With HSE12s, we obtain for monoclinic cesium copper arsenide (CsCuAs) in C2/m, monoclinic (under biaxial strain of -1% in the (100) plane) a density of states within about 0.2 eV of the Fermi level of 0.309 states/eV per atom. With HSE06 hybrid DFT, we obtain for hexagonal yttrium tantalum nitride (YTaN2) in P63/mmc, hexagonal a calculated band gap of 0.00 eV. With r2SCAN meta-GGA, we obtain for rhombohedral CaPt(BO3)2 in R-3, rhombohedral a mean on site force constant (Ca) of 128 N/m, a mean on site force constant (Pt) of 723 N/m, a mean on site force constant (B) of 608 N/m and a mean on site force constant (O) of 359 N/m. With r2SCAN+rVV10, we obtain for platinum (100) grown on V3B4 (001), lattice match 3 a work of separation of 5.47 J/m², a shortest distance across of 2.30 Å and a contact potential of 1.71 eV. With r2SCAN meta-GGA, we obtain for orthorhombic HfZrAg6 intermetallic in Pmm2, orthorhombic a bulk modulus of 123 GPa. With r2SCAN meta-GGA, we obtain for the (100) surface of Ta2CrB2 in P4/mbm (ending in Cr over B and, on the other side, ending in B over Ta) a mean surface energy of 3.99 J/m² and a mean tensile surface stress averaged over directions of 3.1 N/m. Calculations on monoclinic Tl4GeS4 in Cc, monoclinic with r2SCAN+rVV10 yield an energy of formation of -0.50 eV/atom. With r2SCAN meta-GGA, we obtain for tetragonal titanium vanadium carbide (TiVC) in I-42d, tetragonal a volume of 12.0 Å³/atom. With r2SCAN+rVV10, we obtain for C5H7N9 in Pc an elastic constant (C46) of 2.2 GPa. With r2SCAN+rVV10, we obtain for monoclinic rubidium lanthanum indium bromide (Rb2LaInBr6) in P21/c, monoclinic a mean Bader basin volume (Rb) of 29.4 Å³, a mean Bader basin volume (La) of 21.6 Å³, a mean Bader basin volume (In) of 31.1 Å³ and a mean Bader basin volume (Br) of 44.2 Å³. With r2SCAN meta-GGA, we obtain for the (010) surface of Gd3NbO7 in P-1 (ending in half a plane of O over 2 O, 2 Gd, 2 Gd, 2 O, 2 O and 2 O and, on the other side, ending in half a plane of O over 2 O, O, Gd2Nb2, O, 2 O, 2 O and 2 O) a mean surface energy of 1.06 J/m², a filled surface states above valence top of 0.20 eV and a mean tensile surface stress averaged over directions of 1.2 N/m. With r2SCAN meta-GGA, we obtain for orthorhombic V3PN in Cmcm, orthorhombic (remark: without LO-TO splitting) a top optical phonon of 667 cm-1. Calculations on a F interstitial defect in a-Hf2Si2N2O5 (mean of the individual site values) with HSE06 hybrid DFT (remark: this method missed its lab check in oxides; a learned potential made the glass; only 3 of 6 sites gave a value) yield a vertical level above valence band (charge 0 to -1) of 2.47 eV and a vertical level below conduction band (charge 0 to -1) of 1.94 eV. With r2SCAN+SOC, we obtain for orthorhombic niobium tantalum vanadium germanide (Nb2TaVGe2) in Immm, orthorhombic a density of states within about 0.2 eV of the Fermi level of 0.573 states/eV per atom. With SevenNet-l3i5 (machine-learned potential), we obtain for tetragonal cadmium aluminum oxide (CdAl2O4) in P-42m, tetragonal a shear modulus (Hill average) of 39.77 GPa, a Young's modulus (Hill average) of 105.4 GPa, an elastic constant C11 of 128.1 GPa, an elastic constant C12 of 94.76 GPa, an elastic constant C13 of 72.65 GPa and an elastic constant C33 of 166.6 GPa. Calculations on orthorhombic AgSnSbS4 in Imma, orthorhombic with r2SCAN + spin-orbit coupling (remark: The undoped crystal's own electrons and holes change the coefficient by 10 μV/K or more up to 10²⁰ per cm³ at 300 K, up to 10²⁰ at 600 K and up to 10²¹ at 900 K, and the second set's often at heavier doping and lower temperature too. Those values, of which some even have their sign reversed, hang on the gap, and on giving electrons and holes the same relaxation time. r2SCAN usually makes a gap too narrow. HSE06 gives these bands a gap of 0.43 eV) yield a undoped Seebeck coefficient (300 K) of -56 μV/K, a undoped Seebeck coefficient (600 K) of -61 μV/K and a undoped Seebeck coefficient (900 K) of -65 μV/K. With r2SCAN meta-GGA, we obtain for monoclinic Mg17PdGa11 intermetallic in Cm, monoclinic a resistivity times mean free path along worst axis of 22.7 ×10⁻¹⁶ Ω m². With rMS-RPBEl, we obtain for tetragonal Ca2MgCu4Ga3 intermetallic in P-4m2, tetragonal (remark: doubtful: it includes the strain energy of another functional's geometry) an energy of formation of -0.27 eV/atom. Calculations on orthorhombic copper titanium oxide (Cu3TiO4) in Pnnm, orthorhombic with r2SCAN+U yield a volume of 11.7 Å³/atom. Calculations on PrMg2Cu9 in P63/mmc with r2SCAN meta-GGA (remark: metallic, and in good metals electrons carry most of the heat) yield a bulk over shear modulus of 2.43, a longitudinal sound speed of 4.83 km/s, a transverse sound speed of 2.49 km/s, a mean sound speed of 2.79 km/s, a Debye temperature of 339 K and a minimum lattice thermal conductivity of 0.91 W/(m K). With r2SCAN+rVV10, we obtain for Ag2BiIO6 in R-3 a net moment of 0.00 μB/atom. With r2SCAN+rVV10, we obtain for orthorhombic potassium sodium tin sulfide (KNaSnS3) in Cmcm, orthorhombic a mean electron mass of 0.40 m_e. With r2SCAN meta-GGA, we obtain for monoclinic Ta6W3Mo intermetallic in P21/m, monoclinic a net moment of 0.00 μB/atom. Calculations on trigonal magnesium mercury zinc sulfide (MgHg2Zn3S6) in P3m1, trigonal (pressurized to 1.5 GPa) with DD-RSH-CAM yield a calculated smallest direct gap of 2.398 eV. Calculations on Ti3Cr3GeSiSb in P-6 (double counting: fixed, bands: pbesol, kelvin: 600) with PBEsol+DMFT at 600 K with no U on the anions and a fixed double counting yield a magnetic ions' share of the states at the poorer edge of the gap by DMFT, taken as 0 if there is no gap or a wide band sets it of 0.00 %. Calculations on Ni3ZnN in Pm-3m with r2SCAN meta-GGA yield a states at the Fermi level per eV per atom of its element (Ni 3d) of 0.59, a states at the Fermi level per eV per atom of its element (Zn 3d) of 0.003 and a states at the Fermi level per eV per atom of its element (N 2p) of 0.40. Calculations on S vacancy in Sb2S3 in P21/m (site 2e at 0.81 0.25 0.97) with r2SCAN+rVV10 with HSE06 band edges (remark: further charges may be stable; By its imaginary polar vibration the perfect crystal would distort at 0 K, and these numbers are for the undistorted form) yield a transition level below conduction band (+2/0) of 0.50 eV. With r2SCAN meta-GGA, we obtain for hexagonal zirconium cobalt silicide (ZrCo6Si4) in P-6m2, hexagonal a states at the Fermi level per eV per atom of its element (Zr 4d) of 0.45, a states at the Fermi level per eV per atom of its element (Co 3d) of 0.59 and a states at the Fermi level per eV per atom of its element (Si 3p) of 0.14. With r2SCAN+D3(BJ)-ATM, we obtain for rhombohedral scandium indium sulfide (Sc2InS) in R-3m, rhombohedral a density of states within about 0.2 eV of the Fermi level of 0.482 states/eV per atom and a mean Fermi velocity of 4.096 10⁵ m/s. Calculations on sidorenkite (Na3Mn(CO3)(PO4)) with r2SCAN+U yield a gap slope with pressure of 6.2 meV/GPa, a calculated gap slope with log volume of -0.40 eV, a calculated least direct gap slope with log volume of -0.54 eV, a log moment slope with log volume of 0.03 and a hydrostatic bulk modulus of 63.6 GPa. Calculations on Ag(111) on MoC(10−11) (tungsten carbide structure) with r2SCAN+rVV10 yield a work of separation of 2.35 J/m², a work of adhesion (at most twice the metal's surface energy) of 2.35 J/m², a contact angle of 26 degrees and a spacing of 2.38 Å. Calculations on monoclinic TlCr(SO4)2 in C2/m, monoclinic with r2SCAN+U yield a nearest neighbours (S–O) of 1.45 Å, a nearest neighbours (Cr–O) of 1.96 Å and a nearest neighbours (Tl–O) of 2.97 Å.